Ti₃Te₇ [#12] by r²SCAN+rVV10 => unit cell volume (160 atoms) 4570 Å³
Ca₂AlF₈ [#12] by r²SCAN+D3(BJ)-ATM => unit cell volume (22 atoms) 275.3 Å³
AuAgZnIn [#216] by HSE12 => unit cell volume 285.9 Å³, number of atoms in the cell 16
Na₂CdPdF₆ [#14] by r²SCAN => unit cell volume 286.4 Å³, number of formula units Z 2